Task: estimate the r²SCAN with HSE06 band edges result for Mo3Ge deposited on H-terminated diamond(001) (remark: this method failed its lab check).
Answer: Schottky barrier height for electrons 4.89 eV and Schottky barrier height for holes 0.41 eV

Q: What does r²SCAN with HSE06 band edges give for osmium deposited on boron arsenide (110) (remark: this method failed a lab check: a barrier's change between two contacts on one III–V crystal; this method failed a lab check: a barrier's change between two nitrides or other such compounds on Si or Ge)?
A: The Schottky barrier height for electrons is 1.22 eV and the Schottky barrier height for holes is 0.543 eV.

Task: estimate the r²SCAN+rVV10 with HSE06 band edges result for the indium(101)/1L tin selenide junction (remark: this method failed a lab check: a barrier's change between two contacts, against spectra).
Answer: Schottky barrier height for electrons 0.581 eV and Schottky barrier height for holes 0.964 eV

Task: estimate the r²SCAN+rVV10 with HSE06 band edges result for Fm-3m Pd(100) on Fm-3m CaF2(111) (remark: this method failed a lab check: a barrier's change between two metals on one substrate).
Answer: Schottky barrier height for electrons 4.19 eV and Schottky barrier height for holes 5.31 eV

Task: estimate the r²SCAN+rVV10 with HSE06 band edges result for potassium(100) [Im-3m] on an yttrium tantalate (001) [P2/c] substrate (remark: this method failed a lab check: a barrier's change between two metals on one substrate).
Answer: Schottky barrier height for electrons 0.327 eV and Schottky barrier height for holes 5.31 eV

Q: What does r²SCAN+rVV10 with HSE06 band edges give for Fm-3m LaMg3(111) on R-3 CaSnF6(01-12) (remark: this method failed a lab check: a barrier's change between two metals on one substrate)?
A: The Schottky barrier height for electrons is 0.50 eV and the Schottky barrier height for holes is 7.47 eV.

Q: What does r²SCAN+rVV10 with HSE06 band edges give for the titanium disulfide/1L indium monoselenide junction (remark: this method failed a lab check: a barrier's change between two contacts, against spectra)?
A: The Schottky barrier height for electrons is 1.711 eV and the Schottky barrier height for holes is 0.701 eV.

Task: estimate the r²SCAN+rVV10 with HSE06 band edges result for the iron(110)/1L zirconium nitride chloride junction (remark: this method failed a lab check: a barrier's change between two contacts, against spectra).
Answer: Schottky barrier height for electrons 0.121 eV and Schottky barrier height for holes 2.76 eV

Q: What does r²SCAN with HSE06 band edges give for titanium deposited on zinc telluride (110) (remark: this method failed a lab check: a barrier's change between two contacts on one III–V crystal; this method failed a lab check: a barrier's change between two nitrides or other such compounds on Si or Ge)?
A: The Schottky barrier height for electrons is 0.79 eV and the Schottky barrier height for holes is 1.17 eV.

Task: estimate the r²SCAN with HSE06 band edges result for YGa deposited on zinc oxide (10-10) (remark: this method failed its lab check).
Answer: Schottky barrier height for electrons -0.35 eV and Schottky barrier height for holes 2.85 eV

Task: estimate the r²SCAN with hybrid band edges result for ScSmO3 on top of gallium nitride (remark: a learned potential made the glass; this method failed a lab check: barrier for electrons; 4f levels left out).
Answer: conduction band offset (insulator minus the semiconductor) 1.494 eV

Q: What does r²SCAN+rVV10 with HSE06 band edges give for Ta5N6(10-10) [P63/mcm] on a calcium molybdate (001) [I41/a] substrate (remark: this method failed a lab check: a barrier's change between two metals on one substrate)?
A: The Schottky barrier height for electrons is 0.692 eV and the Schottky barrier height for holes is 4.13 eV.

Task: estimate the r²SCAN+rVV10 with HSE06 band edges result for Ti5Se4(110) [I4/m] on a calcium peroxide (001) [I4/mmm] substrate (remark: this method failed a lab check: a barrier's change between two metals on one substrate).
Answer: Schottky barrier height for electrons 2.85 eV and Schottky barrier height for holes 2.26 eV

Q: What does r²SCAN+rVV10 with HSE06 band edges give for the niobium disulfide/1L antimony telluride junction (remark: this method failed a lab check: a barrier's change between two contacts, against spectra)?
A: The Schottky barrier height for electrons is 0.572 eV and the Schottky barrier height for holes is 0.162 eV.

Q: What does r²SCAN+rVV10 with HSE06 band edges give for the bismuth(0001)/1L palladium diselenide junction (remark: this method failed a lab check: a barrier's change between two contacts, against spectra)?
A: The Schottky barrier height for electrons is 0.727 eV and the Schottky barrier height for holes is 1.518 eV.

Task: estimate the r²SCAN+rVV10 with HSE06 band edges result for diplatinum silicide (100) [I4/mmm] on a NbRuSb(100) [F-43m] substrate (remark: this method failed a lab check: a barrier's change between two metals on one substrate).
Answer: Schottky barrier height for electrons 0.21 eV and Schottky barrier height for holes 0.78 eV

Q: What does r²SCAN+rVV10 with HSE06 band edges give for indium(101) [I4/mmm] on a scandium aluminate (110) [Pnma] substrate (remark: this method failed a lab check: a barrier's change between two metals on one substrate)?
A: The Schottky barrier height for electrons is 2.49 eV and the Schottky barrier height for holes is 4.05 eV.

Q: What does r²SCAN+rVV10 with HSE06 band edges give for the Nb2CS2/1L tin diselenide junction (remark: this method failed a lab check: a barrier's change between two contacts, against spectra)?
A: The Schottky barrier height for electrons is 0.631 eV and the Schottky barrier height for holes is 0.804 eV.

Q: What does r²SCAN+rVV10 with HSE06 band edges give for Gd2BiO2(001) [I4/mmm] on a silicon nitride (10-10) [P63/m] substrate (remark: this method failed a lab check: a barrier's change between two metals on one substrate; 4f levels left out)?
A: The Schottky barrier height for electrons is 3.51 eV and the Schottky barrier height for holes is 2.28 eV.

Q: What does r²SCAN with HSE06 band edges give for vanadium deposited on AlGaSb2(001) (remark: this method failed a lab check: a barrier's change between two contacts on one III–V crystal; this method failed a lab check: a barrier's change between two nitrides or other such compounds on Si or Ge)?
A: The Schottky barrier height for electrons is 0.51 eV and the Schottky barrier height for holes is 0.33 eV.

Task: estimate the r²SCAN+rVV10 with HSE06 band edges result for TbZn(100) [Pm-3m] on a zinc carbonate (10-14) [R-3c] substrate (remark: this method failed a lab check: a barrier's change between two metals on one substrate; 4f levels left out).
Answer: Schottky barrier height for electrons 1.24 eV and Schottky barrier height for holes 4.60 eV

Task: estimate the r²SCAN with HSE06 band edges result for Fe5Si3 deposited on silicon(001), with segregated Al (remark: this method failed its lab check).
Answer: Schottky barrier height for electrons 0.53 eV and Schottky barrier height for holes 0.59 eV

Task: estimate the r²SCAN+rVV10 with HSE06 band edges result for the silver(100)/1L phosphorene junction (remark: this method failed a lab check: a barrier's change between two contacts, against spectra).
Answer: Schottky barrier height for electrons 0.342 eV and Schottky barrier height for holes 1.17 eV

When Al on Al2O3 is measured, the Schottky barrier for electrons is 2 eV (passive film grown on the metal, in electrolyte, internal photoemission).
Task: estimate the r²SCAN+rVV10 with HSE06 band edges result for aluminum(100) [Fm-3m] on an alumina(100) [C2/m] substrate (remark: this method failed a lab check: a barrier's change between two metals on one substrate).
Answer: Schottky barrier height for electrons 2.27 eV and Schottky barrier height for holes 4.37 eV

Task: estimate the r²SCAN with hybrid band edges result for Zr0.2Hf0.8O2 on top of gallium nitride (remark: a learned potential made the glass; this method failed a lab check: barrier for electrons).
Answer: conduction band offset (insulator minus the semiconductor) 1.773 eV

Task: estimate the r²SCAN with HSE06 band edges result for LaGe on Ge(110).
Answer: Schottky barrier height for electrons 0.650 eV and Schottky barrier height for holes 0.00294 eV

Q: What does r²SCAN+rVV10 with HSE06 band edges give for the gallium(010)/1L palladium diselenide junction (remark: the sheet didn't stay whole; this method failed a lab check: a barrier's change between two contacts, against spectra)?
A: The Schottky barrier height for electrons is 0.858 eV and the Schottky barrier height for holes is 1.387 eV.

Task: estimate the r²SCAN with HSE06 band edges result for palladium hydride deposited on gallium nitride (000-1) (remark: this method failed its lab check).
Answer: Schottky barrier height for electrons 0.56 eV and Schottky barrier height for holes 2.59 eV

Q: What does r²SCAN+rVV10 with HSE06 band edges give for titanium diselenide (0001) [P-3m1] on a barium fluoride (110) [Fm-3m] substrate (remark: this method failed a lab check: a barrier's change between two metals on one substrate)?
A: The Schottky barrier height for electrons is 5.89 eV and the Schottky barrier height for holes is 2.95 eV.

Task: estimate the r²SCAN with HSE06 band edges result for VIr deposited on 6H-SiC(0001) (remark: this method failed its lab check).
Answer: Schottky barrier height for electrons 0.95 eV and Schottky barrier height for holes 1.96 eV

Q: What does r²SCAN+rVV10 with HSE06 band edges give for TbHg(111) [Pm-3m] on a NaMgAs(001) [P4/nmm] substrate (remark: this method failed a lab check: a barrier's change between two metals on one substrate; 4f levels left out)?
A: The Schottky barrier height for electrons is 0.0208 eV and the Schottky barrier height for holes is 1.73 eV.

Q: What does r²SCAN with HSE06 band edges give for Tm on CdS(0001) (remark: this method failed a lab check: a barrier's change between two contacts on one III–V crystal; this method failed a lab check: a barrier's change between two nitrides or other such compounds on Si or Ge; 4f levels left out)?
A: The Schottky barrier height for electrons is 0.13 eV and the Schottky barrier height for holes is 2.03 eV.